Calculated properties

Within r²SCAN, Ca on Ga's site next to interstitial Li in wurtzite GaN (P63mc) is found to have a donor level (+/0) above E_v of -0.08 eV.
magnesium tantalum nitride (Mg2TaN3) (C2/c) (T = 600 K) was studied in r²SCAN, where its cutoff frequency for 50% of the phonon heat transport in 100 nm grains equals 90 cm^-1 and its cutoff frequency for 90% of the phonon heat transport in 100 nm grains equals 320 cm^-1.
Within r²SCAN+rVV10, Ba2MgUTe5 (Cmc21) is found to have a magnetic moment per atom of 0.0 μ_B/atom.
Within r²SCAN+rVV10 with HSE06 band edges, a GaS/SnSe2 heterobilayer is found to have a conduction band discontinuity ΔE_c (positive if higher in GaS) of 1.52 eV.
bismuth selenide (Bi2Se3) (P21/m) (T = 300 K) was studied in r²SCAN+rVV10, where its cutoff frequency for 50% of the phonon heat transport in 100 nm grains equals 29 cm^-1 and its cutoff frequency for 90% of the phonon heat transport in 100 nm grains equals 108 cm^-1.
Within r²SCAN with HSE06 band edges, the CaSi/6H-SiC (0001) contact (remark: this method failed its lab check) is found to have an n-SBH of 0.64 eV and a p-SBH of 2.27 eV.
Within r²SCAN+rVV10, AlLiGeS4 (I-4) is found to have a cell volume per atom of 21 Å^3/atom.
Within LDA+U, In2La2Ge2O (I4/mmm) (at the lattice parameters of La2Y2Ge2O) is found to have a density of states within about 0.2 eV of the Fermi energy of 0.524 states/eV per atom.
A (110) slab of Ti2Si2O7 (C2/m) (2 O termination above Ti, from the bulk band edges) was studied in HSE, where its VBM depth below vacuum equals 5.7 eV.
An Ag vacancy in Ga2Ag2TeS3 (C2) (Δμ at the growth limit of lowest defect ΔH_f) was studied in r²SCAN with HSE06 band edges (remark: further charges may be stable), where its formation energy in the 0 charge state with the Fermi level at the valence band maximum equals 0.93 eV and its formation energy in the -1 charge state with the Fermi level at the valence band maximum equals 1.16 eV.
TaPd2Se3 (P21/m) was studied in r²SCAN+rVV10, where its electric field gradient V_zz at Ta equals 5.95 ×10²¹ V/m², its Ta quadrupolar asymmetry parameter η_Q equals 0.47, its magnitude of C_Q(Ta) equals 456 MHz and its highest pure quadrupole resonance frequency of tantalum equals 95.5 MHz.
Within r²SCAN+rVV10, Ca5GaCl5 (C2/m) is found to have a formation energy of -2.0 eV/atom.
GaSrAsO (P63mc) (T = 300 K) was studied in r²SCAN, where its cutoff frequency for 50% of the phonon heat transport in 100 nm grains equals 86 cm^-1 and its cutoff frequency for 90% of the phonon heat transport in 100 nm grains equals 154 cm^-1.
Within r²SCAN, Cu and Si on each other's sites in copper silicide (Cu8Si) (I4/mmm) (charge: 0) is found to have a close anti-site pair energy of -0.04 eV.
strontium-intercalated graphite (SrC6) was studied in r²SCAN, where its real part of the dielectric function at 633 nm equals -7.8 and its Im(ε) at 633 nm equals 1.4.
CoSi2 (111) (fluorite structure) with a Li (110) overlayer was studied in r²SCAN+rVV10 (remark: this method failed its lab check), where its interfacial work of separation equals 2.56 J/m^2, its work of adhesion W_ad (at most 2γ_metal) equals 1.10 J/m^2 and its θ_c equals 0 deg.